Simulation summary

Li2AgSn [Fm-3m]
functional: MACE-MPA-0 (machine-learned potential)
cell volume V: 276.0 Å³
number of atoms in the cell: 16
volume per atom: 17.25 Å³

Ba3 O7 Ti2 [Fmm2, no. 42]
functional: r²SCAN
cell volume V: 691.1 Å³
number of atoms in the cell: 48

Ba1 Co2 Ge2 [I4/mmm, no. 139]
functional: PET-OMat-S (machine-learned potential)
cell volume V: 202.0 Å³
number of atoms in the cell: 10

ThSi2-type BaGe2 [I4_1/amd, no. 141]
functional: vdW-DF-cx
cell volume V (12 atoms): 326.9 Å³
volume per atom: 27.24 Å³

Ge1 Hf2 Ni9 [P4/mmm, no. 123]
functional: r²SCAN
cell volume V (12 atoms): 144.7 Å³

La6InGa [P-6m2]
functional: PET-MAD-S 1.6 (machine-learned potential)
cell volume V: 248.7 Å³
number of atoms in the cell: 8

Br3 Nb1 Te1 [P2/c, no. 13]
functional: r2SCAN+rVV10
cell volume V: 595.6 Å³
number of atoms in the cell: 20

Ge2CO2 [I-4m2]
functional: PBE+D3
cell volume V (10 atoms): 123.9 Å³

Ag1 Cd2 Ga1 O4 [P2/m, no. 10]
functional: PBEsol
cell volume V: 98.40 Å³
number of atoms in the cell: 8

Ge1 Ru1 Ti1 [P-62m, no. 189]
functional: r²SCAN
cell volume V: 134.3 Å³
number of atoms in the cell: 9
volume per atom: 14.93 Å³

Ag3 H1 O8 Se2 [P1, no. 1]
functional: r²SCAN
cell volume V: 192.1 Å³
number of atoms in the cell: 14
volume per atom: 13.72 Å³

tau-Nb2Co21B6
functional: PBE
cell volume V (Z = 4): 1155 Å³
volume per atom: 9.960 Å³

Fe3 Nb3 Re1 [P6/mmm, no. 191]
functional: r²SCAN
cell volume V (14 atoms): 205.4 Å³

Li3 Nb1 O9 Ta2 [Cmmm, no. 65]
functional: HSE06
cell volume V (Z = 2): 362.0 Å³

Cd1 Cl2 [R-3m, no. 166]
functional: PBE+D3
cell volume V (hexagonal axes): 229.9 Å³
number of formula units Z: 3

Sc5SbTe4 [I4/m]
functional: r²SCAN
cell volume V: 510.4 Å³
number of atoms in the cell: 20

Bi2 Co1 La4 [P2_1/m, no. 11]
functional: r²SCAN
cell volume V: 450.8 Å³
number of atoms in the cell: 14

Au2 Mg1 Pb1 Sn2 [R3m, no. 160]
functional: MACE-MPA-0 (machine-learned potential)
cell volume V (hexagonal axes): 460.3 Å³
number of formula units Z: 3
volume per atom: 25.57 Å³

Cd1 Mg2 O5 Zn2 [C2, no. 5]
functional: PBEsol
cell volume V: 252.3 Å³
number of formula units Z: 2
volume per atom: 12.62 Å³

Nb1 V5 [Cmmm, no. 65]
functional: r²SCAN
cell volume V (12 atoms): 169.2 Å³
volume per atom: 14.10 Å³

Al4 As1 S3 [I4/mmm, no. 139]
functional: r2SCAN+rVV10
cell volume V: 274.9 Å³
number of atoms in the cell: 16

Cs1 Hg2 Sb2 Tl1 [P-3m1, no. 164]
functional: PBEsol
cell volume V: 206.4 Å³
number of atoms in the cell: 6

O6 Tc2 Ti1 [C2/m, no. 12]
functional: r²SCAN
cell volume V: 186.8 Å³
number of formula units Z: 2

beta-K3AlF6
functional: vdW-DF-cx
cell volume V (100 atoms): 1543 Å³

S1 Sn1 [Pnma, no. 62]
functional: HSE06+D3
cell volume V: 184.5 Å³
number of atoms in the cell: 8

Br2 Cl2 Cu1 In1 Tl1 [Cmcm, no. 63]
functional: PBEsol
cell volume V (28 atoms): 706.6 Å³

Al5 As5 Ga1 P1 [P3m1, no. 156]
functional: SevenNet-l3i5 (machine-learned potential)
cell volume V (Z = 1): 220.6 Å³
volume per atom: 18.38 Å³

Ge1 Ni1 Pt3 Si3 [Pm, no. 6]
functional: PET-OMat-S (machine-learned potential)
cell volume V: 119.5 Å³
number of formula units Z: 1

InAl3Sb2As2 [Amm2]
functional: r²SCAN
cell volume V (16 atoms): 437.9 Å³

MnBr2 [P4/nbm]
functional: r²SCAN
cell volume V (12 atoms): 313.2 Å³

ScPdGa [P-62m]
functional: PET-OMat-S (machine-learned potential)
cell volume V (9 atoms): 158.3 Å³

Eu2PBr [R-3m]
functional: SevenNet-0 (machine-learned potential)
cell volume V (hexagonal axes, 12 atoms): 355.2 Å³